hexagonal close-packed Al was studied in LDA, where its volume of the conventional unit cell equals 31.56 Å³, its number of atoms in the cell equals 2 and its volume per atom equals 15.78 Å³.

Within SCAN, Hf2TaCN2 (space group Pm, No. 6) is found to have a volume of the conventional unit cell of 136.3 Å³ and a number of formula units Z of 2.

Within r2SCAN, HfAu8 (space group I4/mmm, No. 139) is found to have a volume of the conventional unit cell (18 atoms) of 322.1 Å³.

RbSO4F (space group P-1, No. 2) was studied in r2SCAN+rVV10, where its volume of the conventional unit cell (14 atoms) equals 205.7 Å³.

Within HSE06, NaGaP (space group C2/m, No. 12) is found to have a volume of the conventional unit cell of 258.4 Å³ and a number of formula units Z of 4.

Within r2SCAN, BiScSe (space group Pnma, No. 62) is found to have a volume of the conventional unit cell (12 atoms) of 373.9 Å³ and a volume per atom of 31.16 Å³.

Ti2Pd5Au (space group Pbam, No. 55) was studied in r2SCAN, where its volume of the conventional unit cell equals 242.4 Å³ and its number of formula units Z equals 2.

Within r2SCAN+SOC, YSn (space group P2_1/m, No. 11) is found to have a volume of the conventional unit cell of 110.1 Å³, a number of formula units Z of 2 and a volume per atom of 27.52 Å³.

LaAg2Zn3 (space group Cmcm) was studied in r2SCAN, where its volume of the conventional unit cell (Z = 4) equals 471.4 Å³.

rock salt LiBr was studied in LAK, where its volume of the conventional unit cell equals 168.0 Å³ and its number of atoms in the cell equals 8.

SnGeSi4 (space group Cm, No. 8) was studied in GFN1-xTB (tight binding), where its volume of the conventional unit cell equals 616.6 Å³ and its number of formula units Z equals 4.

Within N12, Hf2SSeTe2 (space group Imm2, No. 44) is found to have a volume of the conventional unit cell of 326.3 Å³ and a number of formula units Z of 2.